PBEsol+SOC predicts that CuFeBi in P4/nmm (+1.6% uniaxial strain along [001]) has a net magnetic moment μ of 0.81 μB/atom.